crystal; symmetry; method; result
Ta3Fe2OsSb3; Imm2; DFT (PBE); "unit-cell volume (18 atoms) 333.0 Å³; volume per atom 18.50 Å³"
NaNbBr2Cl6; P-1; optB86b-vdW; "unit cell volume 285.8 Å³; number of atoms in the cell 10"
CuBiW2O8; P1; DFT (PBEsol); "unit cell volume 159.2 Å³; number of formula units Z 1"
Cu2GeTe2S; Cc; r2SCAN+rVV10; "cell volume V 560.2 Å³; number of formula units Z 4"
TmPt3; Pm-3m; r2SCAN meta-GGA; "conventional cell volume 66.72 Å³; number of formula units Z 1"
Fe3Pt2Ni5; C2/m; DFT (PBE); "unit cell volume 246.0 Å³; number of atoms in the cell 20; volume per atom 12.30 Å³"
Cs2KCl3; P-3m1; PET-MAD-S 1.6 (machine-learned potential); "cell volume V 231.0 Å³; number of atoms in the cell 6"
Cs2LiTbCl6; Fm-3m; r2SCAN+rVV10; unit cell volume (40 atoms) 1125 Å³